Mo8ClF47 (I4mm, no. 107)
functional: HSE06+D3
V/N: 18 A^3/atom

LiLaAg2 (R-3m, no. 166)
functional: mBEEF
V/N: 23 A^3/atom

Rh2ZnAl (P4/mmm, no. 123)
functional: r2SCAN+D3(BJ)
V/N: 13 A^3/atom

PdCu4Sb (F-43m, no. 216)
functional: r2SCAN
V/N: 14 A^3/atom